r2SCAN+rVV10 predicts that La₆As₃P₂Se in C2/m has a Bader partial charge averaged over La sites of 1.67 e, a Bader partial charge averaged over As sites of -1.70 e, a Bader partial charge averaged over P sites of -1.77 e and a Bader partial charge averaged over Se sites of -1.38 e. r2SCAN meta-GGA predicts that Sr₂AgZnF₈ in P1̄ has a Bader partial charge averaged over Ag sites of 1.25 e, a Bader partial charge averaged over Sr sites of 1.73 e, a Bader partial charge averaged over Zn sites of 1.50 e and a Bader partial charge averaged over F sites of -0.78 e. r2SCAN+rVV10 predicts that Cs2BaCl4 in Pbam has a Bader partial charge averaged over Cs sites of 0.86 e, a Bader partial charge averaged over Ba sites of 1.61 e and a Bader partial charge averaged over Cl sites of -0.83 e. r2SCAN meta-GGA gives La4MgFe in F-43m a Bader partial charge averaged over La sites of 0.56 e, a Bader partial charge averaged over Mg sites of -0.62 e and a Bader partial charge averaged over Fe sites of -1.55 e. r2SCAN meta-GGA predicts that SrTiIr₂Al in I4̄m2 has a Bader partial charge averaged over Sr sites of 1.35 e, a Bader partial charge averaged over Ti sites of 1.40 e, a Bader partial charge averaged over Ir sites of -2.31 e and a Bader partial charge averaged over Al sites of 1.86 e. r2SCAN meta-GGA gives Ba₂ThF₈ in I4/mmm a Bader partial charge averaged over Ba sites of 1.75 e, a Bader partial charge averaged over Th sites of 3.01 e and a Bader partial charge averaged over F sites of -0.81 e. r2SCAN meta-GGA predicts that LaAlV₂O₈ in P3̄m1 has a Bader partial charge averaged over La sites of 2.26 e, a Bader partial charge averaged over Al sites of 2.61 e, a Bader partial charge averaged over V sites of 2.28 e and a Bader partial charge averaged over O sites of -1.18 e. r2SCAN+U gives FrNiCoF6 in Imma a Bader partial charge averaged over Fr sites of 0.96 e, a Bader partial charge averaged over Ni sites of 1.53 e, a Bader partial charge averaged over Co sites of 2.00 e and a Bader partial charge averaged over F sites of -0.75 e. r2SCAN+U+rVV10 predicts that CuPd2Cl6 in C2/c has a Bader partial charge averaged over Cu sites of 0.93 e, a Bader partial charge averaged over Pd sites of 0.72 e and a Bader partial charge averaged over Cl sites of -0.39 e. r2SCAN+U gives Y₂V₂O₇ in P1̄ a Bader partial charge averaged over Y sites of 2.27 e, a Bader partial charge averaged over V sites of 2.13 e and a Bader partial charge averaged over O sites of -1.26 e. r2SCAN meta-GGA predicts that Ba₃ZnTe₂O₉ in P3̄m1 has a Bader partial charge averaged over Ba sites of 1.61 e, a Bader partial charge averaged over Zn sites of 1.41 e, a Bader partial charge averaged over Te sites of 2.76 e and a Bader partial charge averaged over O sites of -1.31 e. r2SCAN meta-GGA gives SrScRh₂ in P4/mmm a Bader partial charge averaged over Sr sites of 1.19 e, a Bader partial charge averaged over Sc sites of 1.57 e and a Bader partial charge averaged over Rh sites of -1.38 e. r2SCAN+U+rVV10 predicts that Na5CrCl8 in Cmmm has a Bader partial charge averaged over Na sites of 0.88 e, a Bader partial charge averaged over Cr sites of 1.67 e and a Bader partial charge averaged over Cl sites of -0.76 e. r2SCAN meta-GGA predicts that Ti₃Se in I4̄ has a Bader partial charge averaged over Ti sites of 0.59 e and a Bader partial charge averaged over Se sites of -1.77 e. r2SCAN meta-GGA predicts that Fr₂AlTe₃O₁₂ in R3̄m has a Bader partial charge averaged over Fr sites of 0.92 e, a Bader partial charge averaged over Al sites of 2.62 e, a Bader partial charge averaged over Te sites of 3.49 e and a Bader partial charge averaged over O sites of -1.25 e. r2SCAN+rVV10 gives HgGeS in Pmmn a Bader partial charge averaged over Hg sites of 0.01 e, a Bader partial charge averaged over Ge sites of 0.84 e and a Bader partial charge averaged over S sites of -0.86 e. r2SCAN+rVV10 gives CsAtCl6 in R-3m a Bader partial charge averaged over Cs sites of 0.89 e, a Bader partial charge averaged over At sites of 2.12 e and a Bader partial charge averaged over Cl sites of -0.50 e. r2SCAN+rVV10 predicts that KFePuS₃ in P2₁/m has a Bader partial charge averaged over K sites of 0.83 e, a Bader partial charge averaged over Fe sites of 0.90 e, a Bader partial charge averaged over Pu sites of 1.82 e and a Bader partial charge averaged over S sites of -1.18 e. r2SCAN meta-GGA predicts that HfZrB₄ in Pmmm has a Bader partial charge averaged over Hf sites of 1.68 e, a Bader partial charge averaged over Zr sites of 1.64 e and a Bader partial charge averaged over B sites of -0.83 e. r2SCAN meta-GGA gives NbPt₅Al in P4/mmm a Bader partial charge averaged over Nb sites of 1.75 e, a Bader partial charge averaged over Pt sites of -0.79 e and a Bader partial charge averaged over Al sites of 2.22 e. r2SCAN meta-GGA predicts that NiPd₅ in R32 has a Bader partial charge averaged over Ni sites of 0.41 e and a Bader partial charge averaged over Pd sites of -0.08 e. r2SCAN meta-GGA predicts that PdPtZn in Pm has a Bader partial charge averaged over Pd sites of -0.19 e, a Bader partial charge averaged over Pt sites of -0.42 e and a Bader partial charge averaged over Zn sites of 0.61 e. r2SCAN+U predicts that MnV₂(PO₄)₃ in C2/c has a Bader partial charge averaged over Mn sites of 1.63 e, a Bader partial charge averaged over V sites of 2.21 e, a Bader partial charge averaged over P sites of 3.91 e and a Bader partial charge averaged over O sites of -1.48 e. r2SCAN meta-GGA gives CdHf(BO₃)₂ in R3̄ a Bader partial charge averaged over Cd sites of 1.42 e, a Bader partial charge averaged over Hf sites of 2.80 e, a Bader partial charge averaged over B sites of 2.42 e and a Bader partial charge averaged over O sites of -1.51 e. r2SCAN meta-GGA gives Ni₁₂ZnIn₃ in P4/mmm a Bader partial charge averaged over Ni sites of -0.16 e, a Bader partial charge averaged over Zn sites of 0.31 e and a Bader partial charge averaged over In sites of 0.54 e. r2SCAN meta-GGA gives ScMg₂In in Amm2 a Bader partial charge averaged over In sites of -2.33 e. r2SCAN meta-GGA predicts that LaAu in Cmcm has a Bader partial charge averaged over La sites of 1.50 e and a Bader partial charge averaged over Au sites of -1.50 e. r2SCAN meta-GGA gives FeP₄ in C2/c a Bader partial charge averaged over Fe sites of 0.39 e and a Bader partial charge averaged over P sites of -0.10 e. r2SCAN meta-GGA gives Sc3TiIr4 in P4/mmm a Bader partial charge averaged over Sc sites of 1.62 e, a Bader partial charge averaged over Ti sites of 1.61 e and a Bader partial charge averaged over Ir sites of -1.62 e. r2SCAN meta-GGA predicts that Zr3V3C in Fd-3m has a Bader partial charge averaged over Zr sites of 1.23 e, a Bader partial charge averaged over V sites of -0.48 e and a Bader partial charge averaged over C sites of -2.24 e. r2SCAN meta-GGA gives BaAu₂Sn₂ in P4/nmm a Bader partial charge averaged over Ba sites of 1.32 e, a Bader partial charge averaged over Au sites of -0.97 e and a Bader partial charge averaged over Sn sites of 0.31 e. r2SCAN meta-GGA gives Au₂Zn₂Bi in I4/mmm a Bader partial charge averaged over Au sites of -0.76 e, a Bader partial charge averaged over Zn sites of 0.49 e and a Bader partial charge averaged over Bi sites of 0.53 e.